{"formula": "tetragonal Al7Ba2Ga", "sg": "P-4m2, #115", "xc": "SevenNet-0 (machine-learned potential)", "unit-cell volume [Å³]": 238.8, "number of formula units Z": 1}
{"formula": "tetragonal Br4Rb2Se", "sg": "I4/mmm, #139", "xc": "SevenNet-l3i5 (machine-learned potential)", "unit cell volume [Å³]": 581.2, "number of formula units Z": 2, "volume per atom [Å³]": 41.51}
{"formula": "hexagonal Cu2GaZr", "sg": "P63/mmc, #194", "xc": "DFT (r2SCAN)", "volume of the conventional unit cell (Z = 2) [Å³]": 121.0, "volume per atom [Å³]": 15.12}
{"formula": "rhombohedral Cd5S3Se2", "sg": "R3m, #160", "xc": "DFT (r2SCAN)", "conventional cell volume (hexagonal axes) [Å³]": 804.2, "number of atoms in the cell": 30}
{"formula": "hexagonal GeInSr", "sg": "P63/mmc, #194", "xc": "DFT (r2SCAN)", "volume of the conventional unit cell (12 atoms) [Å³]": 338.4, "volume per atom [Å³]": 28.20}
{"formula": "hexagonal NiSiV", "sg": "P-62m, #189", "xc": "DFT (PBEsol)", "remark": "not the ground state", "volume of the unit cell (9 atoms) [Å³]": 107.0, "volume per atom [Å³]": 11.89}
{"formula": "orthorhombic C4NbTa2Ti", "sg": "Pmm2, #25", "xc": "r2SCAN+SOC", "unit-cell volume [Å³]": 87.34, "number of formula units Z": 1}
{"formula": "orthorhombic BaCoLaO4", "sg": "P212121, #19", "xc": "r2SCAN+U", "volume of the unit cell (28 atoms) [Å³]": 423.9}